Within HSE06 hybrid DFT, the iron zirconium arsenide FeZrAs$_{2}$ (space group P4/nmm) is found to have a D(E) averaged from about 0.4 eV below to about 0.4 eV above E$_{F}$ of 0.281 states/eV per atom.